{"formula": "CrNdS3", "sg": "Pnma, no. 62", "case": "at 600 K", "xc": "r2SCAN meta-GGA", "median mean free path (MFP) of heat-conducting phonons [nm]": 17, "median speed of heat-carrying phonons [km s⁻¹]": 2.8, "median τ of heat-carrying phonons [ps]": 4.9}
{"formula": "F6GaPd", "sg": "P-1, no. 2", "case": "at 300 K", "xc": "r2SCAN meta-GGA", "median mean free path (MFP) of heat-conducting phonons [nm]": 30, "median speed of heat-carrying phonons [km s⁻¹]": 3.2, "median τ of heat-carrying phonons [ps]": 8.6}
{"formula": "ZnGa2TeSe3", "sg": "P1", "case": "at 300 K", "xc": "r2SCAN+rVV10", "median mean free path (MFP) of heat-conducting phonons [nm]": 96, "median speed of heat-carrying phonons [km s⁻¹]": 2.1, "median τ of heat-carrying phonons [ps]": 42}
{"formula": "S3Ta", "sg": "P2_1/m, no. 11", "case": "at 300 K", "xc": "r2SCAN+rVV10", "median mean free path (MFP) of heat-conducting phonons [nm]": 110, "median speed of heat-carrying phonons [km s⁻¹]": 2.6, "median τ of heat-carrying phonons [ps]": 36}
{"formula": "Be2MgS3", "sg": "Cc, no. 9", "case": "at 300 K", "xc": "r2SCAN meta-GGA", "median mean free path (MFP) of heat-conducting phonons [nm]": 120, "median speed of heat-carrying phonons [km s⁻¹]": 4.0, "median τ of heat-carrying phonons [ps]": 25}
{"formula": "Au3P11", "sg": "Cm, no. 8", "case": "at 300 K", "xc": "r2SCAN meta-GGA", "median mean free path (MFP) of heat-conducting phonons [nm]": 3.5, "median speed of heat-carrying phonons [km s⁻¹]": 1.6, "median τ of heat-carrying phonons [ps]": 2.0}
{"formula": "Sr5As2OSe", "sg": "Cmc21", "case": "at 600 K", "xc": "r2SCAN+rVV10", "median mean free path (MFP) of heat-conducting phonons [nm]": 5.4, "median speed of heat-carrying phonons [km s⁻¹]": 1.8, "median τ of heat-carrying phonons [ps]": 2.7}
{"formula": "chalcopyrite P2SnZn", "case": "at 300 K", "xc": "r2SCAN meta-GGA", "median mean free path (MFP) of heat-conducting phonons [nm]": 420, "median speed of heat-carrying phonons [km s⁻¹]": 2.7, "median τ of heat-carrying phonons [ps]": 150}
{"formula": "FeRuTe4", "sg": "P2/m, no. 10", "case": "at 600 K", "xc": "r2SCAN meta-GGA", "median mean free path (MFP) of heat-conducting phonons [nm]": 37, "median speed of heat-carrying phonons [km s⁻¹]": 2.5, "median τ of heat-carrying phonons [ps]": 15}
{"formula": "cubic B7BrCr3O13", "case": "at 300 K", "xc": "r2SCAN+U", "median mean free path (MFP) of heat-conducting phonons [nm]": 54, "median speed of heat-carrying phonons [km s⁻¹]": 4.4, "median τ of heat-carrying phonons [ps]": 15}
{"formula": "ZrGeSeS3", "sg": "Cmc21", "case": "at 300 K", "xc": "r2SCAN+rVV10", "median mean free path (MFP) of heat-conducting phonons [nm]": 49, "median speed of heat-carrying phonons [km s⁻¹]": 2.3, "median τ of heat-carrying phonons [ps]": 20}
{"formula": "MnPO4·H2O", "sg": "C2/c", "case": "at 300 K", "xc": "r2SCAN+U", "median mean free path (MFP) of heat-conducting phonons [nm]": 20, "median speed of heat-carrying phonons [km s⁻¹]": 3.2}
{"formula": "AgSc5Se8", "sg": "F-43m, no. 216", "case": "at 300 K", "xc": "r2SCAN+rVV10", "median mean free path (MFP) of heat-conducting phonons [nm]": 52, "median speed of heat-carrying phonons [km s⁻¹]": 1.9, "median τ of heat-carrying phonons [ps]": 22}
{"formula": "MnS2", "sg": "P-3m1, no. 164", "case": "at 300 K", "xc": "r2SCAN+rVV10", "median mean free path (MFP) of heat-conducting phonons [nm]": 72, "median speed of heat-carrying phonons [km s⁻¹]": 3.2, "median τ of heat-carrying phonons [ps]": 18}
{"formula": "Ba3O9PtRuY", "sg": "C2/m, no. 12", "case": "at 300 K", "xc": "r2SCAN meta-GGA", "median mean free path (MFP) of heat-conducting phonons [nm]": 14, "median speed of heat-carrying phonons [km s⁻¹]": 2.4, "median τ of heat-carrying phonons [ps]": 6.1}
{"formula": "GeO6Pd2", "sg": "C2/m, no. 12", "case": "at 300 K", "xc": "r2SCAN+rVV10", "median mean free path (MFP) of heat-conducting phonons [nm]": 100, "median speed of heat-carrying phonons [km s⁻¹]": 4.5, "median τ of heat-carrying phonons [ps]": 20}